Simulation summary

Calculations on ScPd2In2 (space group P-3m1) with r2SCAN yield a density of states at the Fermi energy of 0.32 per eV per atom.

With r2SCAN, we obtain for CaAuCd (space group Pnma) a density of states at the Fermi energy of 0.42 per eV per atom.

With r2SCAN, we obtain for AgZnAl2 (space group P4mm) a density of states at the Fermi energy of 0.35 per eV per atom.

With r2SCAN, we obtain for Sc6Co5 (space group Immm) a density of states at the Fermi energy of 0.38 per eV per atom.

Calculations on Pd6AuIn5 (space group Immm) with r2SCAN yield a density of states at the Fermi energy of 0.34 per eV per atom.

With r2SCAN, we obtain for Yb3Ni6Si2 (space group Im-3m) a density of states at the Fermi energy of 1.13 per eV per atom.

With r2SCAN, we obtain for MgCoB (space group P4/nmm) a density of states at the Fermi energy of 0.21 per eV per atom.

With r2SCAN, we obtain for Y2Ir5B4 (space group Fmmm) a density of states at the Fermi energy of 0.28 per eV per atom.

With r2SCAN, we obtain for SrZn3In9 (space group C2/m) a density of states at the Fermi energy of 0.38 per eV per atom.

Calculations on FePd6Ga (space group P4/mmm) with r2SCAN yield a density of states at the Fermi energy of 0.67 per eV per atom.

Calculations on La10Ga3Ge3 (space group P-62m) with r2SCAN yield a density of states at the Fermi energy of 0.61 per eV per atom.

Calculations on CsCoPuSe3 (space group Cmcm) with r²SCAN+rVV10 yield a density of states at the Fermi energy of 0.13 per eV per atom.

With r²SCAN+rVV10, we obtain for Y8GaP3Te4 (space group R-3m) a density of states at the Fermi energy of 0.31 per eV per atom.

Calculations on Y3Ru2Sn (space group P4/mmm) with r2SCAN yield a density of states at the Fermi energy of 0.40 per eV per atom.

Calculations on Ba3Ga2Ge2 (space group C2/m) with r2SCAN yield a density of states at the Fermi energy of 0.52 per eV per atom.

With r2SCAN, we obtain for RbMo3Se3 (space group P63/m) a density of states at the Fermi energy of 0.011 per eV per atom.